AgMg3 (#194) / r²SCAN / net magnetic moment 0.00 μB/formula unit
Sr2Pt3O8 (R-3m) / r²SCAN / total magnetic moment 0.00 μB/formula unit
Cu2Ni4IrCo (#139) / HISS (remark: doubtful: it relaxed to a cell whose proportions differ from the given one's by over 8%; another spin order may be lower) / net moment per formula unit 7.06 μB
Al4In2AsP5 (#8) / r²SCAN+rVV10 / net moment per formula unit 0.00 μB